Calculated properties

[HSE06] As5B4In4P2Sb (space group I-42m, #121) (remark: doubtful: it includes the strain energy of another functional's geometry): In2B2PSb3–In2B2PAs3 mixing energy (P-4m2 endmembers as reference) = -6.861 meV per atom